| formula | symmetry | functional | result |
|---|---|---|---|
| BaVNiP2 | I-4m2, no. 119 | mTASK | DOS near E_F (about ±0.2 eV) 0.312 states/eV per atom; spin polarization near the Fermi level 16.29 %; largest local spin magnetic moment μ_spin 1.791 Bohr magnetons |
| Sn2S3Se | P3m1, no. 156 | rev-vdW-DF2 | DOS near E_F (about ±0.2 eV) 0.401 states/eV per atom |